DFT results

With r2SCAN+rVV10 with spin-orbit coupling, we obtain for Cs2AuBi [Cmcm] (element: Bi) a principal component of the electric field gradient at the bismuth nucleus of -41.86 10²¹ V/m², a bismuth quadrupole asymmetry parameter of 0.05, a ²⁰⁹Bi nuclear quadrupole coupling constant (NQCC) of 427.1 MHz and a highest ²⁰⁹Bi NQR frequency of 71.2 MHz.